With MACE-MPA-0 (machine-learned potential), we obtain for SnGe2STe2 in Cm a unit cell volume (12 atoms) of 334.0 Å³ and a volume per atom of 27.84 Å³.
With DFT-PBEsol, we obtain for Cu3 Nb1 V2 in P4/mmm a unit cell volume of 77.63 Å³, a number of atoms in the cell of 6 and a volume per atom of 12.94 Å³.
Calculations on rutile WO$_2$ in P4$_2$/mnm with DFT-PBE yield a unit cell volume (6 atoms) of 67.74 Å³.
Calculations on SC16 AlAs with GFN1-xTB (tight binding) yield a unit cell volume of 310.0 Å³ and a number of formula units Z of 8.
With PET-OMATPES (a learned potential that was trained on r2SCAN), at its own relaxed structure and not DFT's, we obtain for rhombohedral Bi$_2$Se$_3$ a unit cell volume (hexagonal axes) of 454.9 Å³ and a number of formula units Z of 3.
With DFT-PBEsol, we obtain for Ag2 Se1 in Cmcm a unit cell volume of 217.7 Å³ and a number of atoms in the cell of 12.
Calculations on Co1 In1 Mg1 Ni1 in F$\bar{4}$3m with OFR2 (remark: doubtful) yield a unit cell volume (16 atoms) of 225.5 Å³.
With r2SCAN+SOC, we obtain for Al1 Mo3 Nb2 in R$\bar{3}$m a unit cell volume (hexagonal axes, 18 atoms) of 300.3 Å³.
Calculations on Cs4 Na2 P1 Sb1 in P$\bar{6}$m2 with PET-MAD-S 1.6 (machine-learned potential) yield a unit cell volume of 337.5 Å³ and a number of formula units Z of 1.
With DFT-PBEsol, we obtain for Hf2 N1 in Pnnm a unit cell volume of 90.15 Å³, a number of atoms in the cell of 6 and a volume per atom of 15.03 Å³.
With DFT-r2SCAN, we obtain for Ag1 Br6 Fr2 Mo1 in Fm$\bar{3}$m a unit cell volume of 1326 Å³, a number of formula units Z of 4 and a volume per atom of 33.14 Å³.
Calculations on SrSn in Pnma with DFT-r2SCAN yield a unit cell volume (8 atoms) of 278.6 Å³ and a volume per atom of 34.82 Å³.